DyOCl [P4/nmm] was studied in PBEsol+U (remark: other calculations of this phase find no net moment), where its total magnetic moment equals 5.00 μB per formula unit.

Within HSE, F2K3O24S3Sr7V3 [P3, no. 143] is found to have a total magnetic moment of 0.00 μB per formula unit.

MgW2S7 [C2] was studied in r2SCAN+rVV10, where its total magnetic moment equals 0.00 μB per formula unit.

Within r²SCAN, Ni2Pd9AgTe2 [P4/mmm] (remark: the magnetic order is undecided) is found to have a total magnetic moment of 2.12 μB per formula unit.

Ba3Ni2O6 [I4/mmm, no. 139] was studied in r²SCAN (remark: the magnetic order is undecided), where its total magnetic moment equals 0.00 μB per formula unit.

Within r2SCAN0, CeSn3 [Pm-3m, no. 221] is found to have a total magnetic moment of 1.02 μB per formula unit.

CrF4Na [Fdd2, no. 43] was studied in r2SCAN+U, where its total magnetic moment equals 0.00 μB per formula unit.

Within r²SCAN, CaMoSrTe4 [P2/m, no. 10] is found to have a total magnetic moment of 0.00 μB per formula unit.

NaCl-type BiSm was studied in r2SCAN+rVV10 (remark: 4f moments left out), where its total magnetic moment equals 0.00 μB per formula unit.

Within r²SCAN, AlCa8Ga2 [Immm, no. 71] is found to have a total magnetic moment of 0.6 μB per formula unit.

FeNi4Se8Y [F-43m, no. 216] was studied in PBE+rVV10L (remark: another spin order may be lower), where its total magnetic moment equals 0.55 μB per formula unit.

tantalite (FeO6Ta2) was studied in r2SCAN+U, where its total magnetic moment equals 4.00 μB per formula unit.

Within DFT-LDA, L10 FePd is found to have a total magnetic moment of 3.29 μB per formula unit.

Ba3O6S [Cmc2_1, no. 36] was studied in r²SCAN, where its total magnetic moment equals 0.00 μB per formula unit.

Within r²SCAN, Co4P2Zr [P4_2/mnm, no. 136] (remark: other calculations of this phase find no net moment) is found to have a total magnetic moment of 4.95 μB per formula unit.

Within r²SCAN, GeHfO4 [P2_1/c, no. 14] is found to have a total magnetic moment of 0.00 μB per formula unit.